Calculated properties

Q: What does HSE give for InNbO4 [Cmcm]?
A: The cell volume is 357.3 Å³, the number of formula units Z is 4 and the volume per atom is 14.89 Å³.